Compound & Method & Mean CLTE, 300 K to 1200 K (MD, DFT-corrected potential) [ppm/K] \\
\hline
orthorhombic perovskite GdGaO3 & PET-OMat corrected by r2SCAN, by classical dynamics & 11.6 \\